With r2SCAN, we obtain for PaCo5P2 (space group Immm) a plasma frequency ωp of 2.24 eV, a Fermi-surface rms average of vF of 2.26 ×10⁵ m/s, an interconnect figure of merit ρλ of 24.4 ×10⁻¹⁶ Ω m², a minimum unscreened plasma frequency of 2.04 eV, a largest principal value of ωp of 2.59 eV and a ρλ product along the best axis of 19.2 ×10⁻¹⁶ Ω m².

With r2SCAN, we obtain for Mg2Fe3Sb (space group R-3m) a formation enthalpy of 0.07 eV per atom.

Calculations on CaAgZn (space group Ima2) with r2SCAN yield an electric field gradient (EFG) Vzz at zinc nuclei of -3.65 ×10²¹ V/m², a (Vxx − Vyy)/Vzz at the Zn site of 0.99, a Zn quadrupolar coupling magnitude of 10.8 MHz and a highest pure quadrupole resonance frequency of zinc of 2.85 MHz.

With r2SCAN, we obtain for Zn6CuRu (space group Cmmm) an average volume per atom of 13.4 Å³/atom.

With HSE06 + SOC, we obtain for holes in YGaI (space group P-3m1) a Seebeck coefficient (1e+18 cm⁻³ doping, 300 K) of -62 uV/K, a Seebeck coefficient (1e+19 cm⁻³ doping, 300 K) of -62 uV/K, a Seebeck coefficient (1e+20 cm⁻³ doping, 300 K) of -58 uV/K and a Seebeck coefficient (1e+21 cm⁻³ doping, 300 K) of 20 uV/K.

With PBEsol, we obtain for Cd4MgSSe4 (space group R3m) an electron effective mass of 0.09 m_0.

Calculations on ZrAgNaTe3 (space group P2_1/m) with r2SCAN+rVV10 yield a formation enthalpy of -0.86 eV per atom.

With r2SCAN+rVV10, we obtain for Ga2AgNaCl8 (space group P-3) a computed minimum direct band gap of 3.51 eV.